Computed values

K5(CN2)2(N3) [I4/mmm] was studied in the Bethe-Salpeter equation (on r2SCAN's bands), where its binding energy of the lowest singlet exciton by the Bethe-Salpeter equation equals 1.621 eV, its separation of the first bright exciton from the lowest singlet equals 739 meV, its total oscillator strength of the first bright exciton equals 0.16 per nm³, its best-polarised oscillator strength of the first bright exciton equals 0.5 per nm³ and its height of the lowest singlet exciton above the lowest triplet equals 1145.1 meV.

Within PET-MAD-S 1.6 (machine-learned potential), MgZnSe2 [P3m1] is found to have a bulk modulus of 53 GPa.

Within DFT-PBE, Li$_2$MnTeO$_6$ [R3, #146] is found to have a largest atomic moment of 2.37 μB, a magnetisation of 0.36 T and a lead of parallel spins over the best other order of 0.0 meV per magnetic atom.

Within DFT-r2SCAN, In$_6$WO$_{12}$ [R-3, #148] is found to have an electronic permittivity of 4.83, a lowest optical vibration at Γ of 93 cm⁻¹, a highest vibration at Γ, with the longitudinal shift of 819 cm⁻¹ and a mean frequency of the polar vibrations of 120 cm⁻¹.